crystal & symmetry & theory & result \\
\hline
MoZn$_{2}$Al & P4/mmm, no. 123 & HISS+SOC & unit cell volume (4 atoms) 56.82 Å³ \\
Pd3Co3Si2 & Pmmm & BLYP & unit cell volume 108.1 Å³; number of atoms in the cell 8 \\
Pb$_{5}$SnSe$_{3}$S$_{3}$ & P4/mmm, no. 123 & rev-vdW-DF2 & unit cell volume 331.1 Å³; number of atoms in the cell 12; volume per atom 27.59 Å³ \\
Nb$_{4}$Ru$_{2}$CoCu & Amm2, no. 38 & DFT (PBEsol) & unit cell volume 238.1 Å³; number of formula units Z 2; volume per atom 14.88 Å³ \\
LaBiAl$_{2}$O$_{6}$ & Imm2, no. 44 & DFT (r2SCAN) & unit cell volume (20 atoms) 219.3 Å³; volume per atom 10.96 Å³ \\
BaCd2P2 & C2/m & PET-MAD-S 1.6 (machine-learned potential) & unit cell volume (10 atoms) 257.5 Å³ \\
ScTiIr & P$\bar{6}$2m, no. 189 & hybrid DFT (HSE06) & unit cell volume 162.5 Å³; number of atoms in the cell 9 \\
AuSbSe$_{2}$ & R$\bar{3}$m, no. 166 & DFT (LDA) & unit cell volume (hexagonal axes, 12 atoms) 355.9 Å³ \\
In & Pm-3m & DFT (PBEsol) & unit cell volume (1 atom) 27.51 Å³; volume per atom 27.51 Å³ \\
SrRuNiSi$_{2}$ & I$\bar{4}$m2, no. 119 & DFT (PBEsol) & unit cell volume (Z = 2) 168.3 Å³ \\
ZrTi$_{2}$N$_{3}$ & P$\bar{3}$m1, no. 164 & PET-OMAD-S (machine-learned potential) & unit cell volume 60.69 Å³; number of atoms in the cell 6 \\
orthorhombic tridymite (silica) & C222$_{1}$, no. 20 & Tersoff (force field) & unit cell volume (24 atoms) 376.9 Å³; volume per atom 15.71 Å³ \\
InTiIrO$_{5}$ & Cc, no. 9 & r2SCAN+U & unit cell volume 371.8 Å³; number of formula units Z 4 \\
Ca$_{3}$HgTl & I4mm, no. 107 & DFT (PBEsol) & unit cell volume (10 atoms) 295.4 Å³ \\
MgAu$_{6}$In & P$\bar{6}$m2, no. 187 & hybrid DFT (HSE06) & unit cell volume (Z = 1) 143.1 Å³; volume per atom 17.89 Å³ \\
Y5ScRh3Pd3 & Imm2 & PET-MAD-S 1.6 (machine-learned potential) & unit cell volume (Z = 2) 482.7 Å³ \\